## (100) K$_{3}$La(PO$_{4}$)$_{2}$ surface in P2$_{1}$/m, No. 11
DD-RSH-CAM, as a correction to r²SCAN+rVV10 results
remark: about 1.4 eV more on a face of like energy
surface ionization energy (IE) calculated with the DD-RSH-CAM hybrid functional: 6.91 eV
depth of the DD-RSH-CAM conduction band minimum below the vacuum level: -2.34 eV